First-principles data

W3Fe in Fm-3m was studied in OFR2 (remark: not the ground state), where its volume of the unit cell (16 atoms) equals 235.2 Å³.
BaSr3H4N4 in Imm2 was studied in PET-MAD-S 1.6 (machine-learned potential), where its volume of the unit cell equals 381.1 Å³, its number of atoms in the cell equals 24 and its volume per atom equals 15.88 Å³.
Within DFT-r2SCAN, AuSr2Sb in Fm-3m is found to have a volume of the unit cell (16 atoms) of 490.7 Å³ and a volume per atom of 30.67 Å³.
Within DFT-r2SCAN, Zn2Cd2MgS5 in R3m is found to have a volume of the unit cell (hexagonal axes, 30 atoms) of 672.9 Å³.
InCsS2 in R-3m was studied in DFT-HSE06, where its volume of the unit cell (hexagonal axes, 12 atoms) equals 323.0 Å³ and its volume per atom equals 26.92 Å³.
Rh2NaH7 in Cmmm was studied in DFT-r2SCAN, where its volume of the unit cell (Z = 2) equals 162.8 Å³.
Co4W3NbGe4 in Pm was studied in DFT-HSE06, where its volume of the unit cell (12 atoms) equals 158.4 Å³.
Cs2LiBiBr6 in P4/mmm was studied in PET-OMat-S (machine-learned potential), where its volume of the unit cell (10 atoms) equals 391.0 Å³.
Within DFT-PBEsol, YScPb in I4/mmm is found to have a volume of the unit cell (Z = 4) of 317.5 Å³.
AlGaInP3 in Imm2 was studied in GFN1-xTB (tight binding), where its volume of the unit cell (Z = 2) equals 277.7 Å³.
Within DFT-r2SCAN, Ru2ZrSb in I4/mmm is found to have a volume of the unit cell (8 atoms) of 134.6 Å³.
L12 Rh3Zr was studied in PBE0, where its volume of the unit cell equals 59.84 Å³, its number of formula units Z equals 1 and its volume per atom equals 14.96 Å³.
Within DFT-PBE, α-chromium (remark: doubtful) is found to have a volume of the unit cell of 23.09 Å³ and a number of atoms in the cell of 2.
Lu2NaRbSe4 in R-3m was studied in r2SCAN+rVV10, where its volume of the unit cell (hexagonal axes) equals 634.3 Å³, its number of formula units Z equals 3 and its volume per atom equals 26.43 Å³.
Within DFT-PBEsol, Mg4HgSSe4 in R3m is found to have a volume of the unit cell (hexagonal axes) of 778.4 Å³, a number of atoms in the cell of 30 and a volume per atom of 25.95 Å³.
SnCaTl2Te4 in I-42m was studied in DFT-HSE06, where its volume of the unit cell equals 559.7 Å³ and its number of atoms in the cell equals 16.
Ba3SrO4 in Cmmm was studied in MS0, where its volume of the unit cell equals 324.9 Å³ and its number of atoms in the cell equals 16.
Y2O3 (yttrium oxide) in Pbca was studied in DFT-r2SCAN, where its volume of the unit cell equals 572.1 Å³, its number of formula units Z equals 8 and its volume per atom equals 14.30 Å³.
Within DFT-r2SCAN, Cr4MnZnS8 in F-43m is found to have a volume of the unit cell (Z = 4) of 1014 Å³ and a volume per atom of 18.10 Å³.
AsCl6 in R-3m was studied in r2SCAN+D4, where its volume of the unit cell (hexagonal axes) equals 1186 Å³ and its number of atoms in the cell equals 42.
Within DFT-PBEsol, cubic perovskite TiSnO3 is found to have a volume of the unit cell (5 atoms) of 59.30 Å³.
Within DFT-PBE, H3B7O9 in C2 is found to have a volume of the unit cell of 1036 Å³, a number of formula units Z of 2 and a volume per atom of 27.27 Å³.
PtAl3 in Pnma was studied in MACE-MPA-0 (machine-learned potential), where its volume of the unit cell equals 263.6 Å³ and its number of formula units Z equals 4.
Pb3MgSe2Te2 in R3m was studied in DFT-HSE06, where its volume of the unit cell (hexagonal axes, Z = 3) equals 713.5 Å³ and its volume per atom equals 29.73 Å³.
Ca2ZnP2 in Cmc21 was studied in DFT-r2SCAN, where its volume of the unit cell equals 439.4 Å³ and its number of atoms in the cell equals 20.
Within DFT-HSE06, La4Ti3O12 in R-3 is found to have a volume of the unit cell (hexagonal axes, Z = 3) of 696.6 Å³.
Al5P2Sb3 in C2 was studied in PET-MAD-S 1.6 (machine-learned potential), where its volume of the unit cell equals 510.0 Å³ and its number of formula units Z equals 2.
Within GAM, VCaNO2 in I4/mcm is found to have a volume of the unit cell (20 atoms) of 222.3 Å³.
Within DFT-r2SCAN, δ-strontium metasilicate is found to have a volume of the unit cell of 425.1 Å³, a number of atoms in the cell of 30 and a volume per atom of 14.17 Å³.
Within DFT-r2SCAN, GaSi3O3N3 in P-6m2 is found to have a volume of the unit cell (Z = 1) of 153.9 Å³.
ZnYAgCa in P4mm was studied in PET-OMat-S (machine-learned potential), where its volume of the unit cell equals 97.46 Å³ and its number of formula units Z equals 1.
Within DFT-HSE06, In2Tl3I5 in C2/m is found to have a volume of the unit cell of 886.9 Å³ and a number of atoms in the cell of 20.